formula	symmetry	system	functional	remark	result	experiment
orthorhombic In4AlPAs4	No. 44	P = 1.5 GPa	HSE06	-	lowest optical phonon at the zone centre (negative if imaginary) 47.65 cm⁻¹	-
Sc3Ni2Ag	P4/mmm	-2.4% biaxial strain in the (100) plane	PBEsol+DMFT	-	largest lasting moment of a d shell in the paramagnet 0.042 μB; largest instantaneous moment of a d shell 1.012 μB; mass enhancement of the quasiparticles 1.101	-
orthorhombic Rh6ZnGa5	No. 65	-	r2SCAN	-	shear modulus 93.1 GPa; Young's modulus 244 GPa; Poisson ratio 0.31; density 10.6 g/cm³; hydrostatic bulk modulus 212 GPa; universal anisotropy index 0.01	-
NbSn on amorphous HfSiO4	-	-	r2SCAN	a learned potential made the glass	work function of the parted electrode 4.515 eV; unrelaxed work of separation 0.274 J/m²	-
hexagonal La2O3	P-3m1	vacancy of La next to interstitial H	PBE0	the host may rearrange around v_La–H_i(+1); the host may rearrange around v_La(0)	binding energy (positive if they attract) (v_La(0) + H_i(+1) → v_La–H_i(+1)) 1.10 eV	-
Ba2InGeTe5	Cmc21	-	r2SCAN+rVV10	-	resistivity times mean free path along worst axis 301 ×10⁻¹⁶ Ω m²	-
CsSnGaCl6	P312	-	MS-B86bl	doubtful	hole mass (harmonic mean over directions) 7.847 m_e	-
Sc2ZrRu	Cmcm	-	r2SCAN	-	net moment 0.00 μB per atom	-
Ti3P-type Nb3Si	P42/n	-	r2SCAN	-	density 7.49 g/cm³; energy above competing phases 11 meV/atom; cohesive energy 6.47 eV/atom; states at Fermi level 0.60 per eV per atom	density = 7.52 g/cm³ (Ti3P type, from lattice parameters)
(100) monoclinic Y6Ge2Te3S surface	No. 12	outermost layer Y, subsurface GeTe	r2SCAN+rVV10	-	work function 3.59 eV	-
(103) tetragonal La2MoO6 surface	No. 121	-	r2SCAN	-	surface energy 0.56 J/m²	-
FeNiAs4	P2/m	gap: HSE06	Meep, on r2SCAN	-	mask's difference in best focus between two pitches 11.7 nm; contrast of the mask's dense lines 92.0 %	-
Al5P4As	Imm2	-	GFN1-xTB (tight binding)	-	bulk modulus 69 GPa	-
CaAl2SiO6	C2/c	-	r2SCAN	-	elastic constant (C44) 29.3 GPa; elastic constant (C55) 44.2 GPa; elastic constant (C66) 51.5 GPa; elastic constant (C15) 6.2 GPa; elastic constant (C25) -9.2 GPa; elastic constant (C35) -21.0 GPa	-
HfZr2S3Se3	R3	sheet, 2 layers	HSE06+D3	-	cleavage energy 0.25 J/m²	-
tetragonal CoMnRuO6	No. 102	-	r2SCAN+U	-	nearest neighbours (Co–O) 1.88 Å; nearest neighbours (Mn–O) 1.88 Å; nearest neighbours (Ru–O) 1.90 Å	-